DFT results

IrFeSc4 (P4/mmm, No. 123) by PET-OMat-S (machine-learned potential) => shear modulus (Hill average) 36.15 GPa, Young's modulus (Hill average) 92.99 GPa, elastic constant C11 157.5 GPa, elastic constant C12 35.37 GPa, elastic constant C13 52.42 GPa, elastic constant C33 81.11 GPa